DFT results

[Boltzmann equation in PET-MAD, on a structure that the potential relaxed and DFT didn't] Sn₃InRbGe₂ (No. 36), temperature: 300: average phonon linewidth as a percentage of frequency at 300 K from a BTE calculation with a machine learning potential (MLP) = 1.07 %, fractional contribution of the wave-like channel to κ_ph at T = 300 K from the BTE using a machine-learning potential (MLP) = 3.42 %, relative contribution of four-phonon processes to the scattering of heat-carrying modes at 300 K, from the Boltzmann transport equation with a machine-learned potential = 8.3 %, mean free path above which phonons carry half of the heat at 300 K (Boltzmann transport, machine-learned potential) = 40.2 nm
[DFT-r2SCAN] Sn₂Ni₂La₃ (No. 71): electric field gradient V_zz at Ni = -4.33 ×10²¹ V/m², η_Q(Ni) = 0.32, Ni quadrupolar coupling constant C_Q (absolute value) = 17.0 MHz, maximum nickel nuclear quadrupole resonance (NQR) frequency = 8.63 MHz, electric field gradient V_zz at Sn = -7.90 ×10²¹ V/m², η_Q(Sn) = 0.28
[r2SCAN+rVV10] CsEuAsS3 (P21/c): second-order elastic constant C11 = 47.4 GPa, second-order elastic constant C12 = 17.3 GPa, second-order elastic constant C13 = 17.2 GPa, second-order elastic constant C22 = 48.6 GPa, second-order elastic constant C23 = 19.0 GPa, second-order elastic constant C33 = 38.6 GPa
[DFT-r2SCAN] Au₇CuCa₂ (No. 115): electron occupation of the 3d subshell per copper atom = 9.8, normalized first moment of the occupied Cu 3d projected density of states about E_F = -2.38 eV, electron occupation of the 5d subshell per gold atom = 9.8, normalized first moment of the occupied Au 5d projected density of states about E_F = -4.61 eV